Ag2CuRu intermetallic (P3m1); revPBE (remark: doubtful: it includes the strain energy of another functional's geometry); ΔEf 0.35 eV atom⁻¹
bismuth rhodium sulfide (BiRhS) (P2_13); DFT (PBE); ΔEf -0.40 eV atom⁻¹
sodium barium manganese oxide (NaBaMn2O6) (P6_3/mmc); r2SCAN+U; ΔEf -2.02 eV atom⁻¹
LiGeBS4 (I-4); r2SCAN+rVV10; ΔEf -0.71 eV atom⁻¹
MgNi6ZnN2 (Fm-3m); DFT (r2SCAN); ΔEf -0.18 eV atom⁻¹
CaAl2Si2-type BaMg2As2; DFT (PBEsol); ΔEf -0.96 eV atom⁻¹
strontium iron oxide (SrFe2O6) (P-31m); r2SCAN+U; ΔEf -1.62 eV atom⁻¹
ZrNi2Zn (Fm-3m); DFT (r2SCAN); ΔEf -0.39 eV atom⁻¹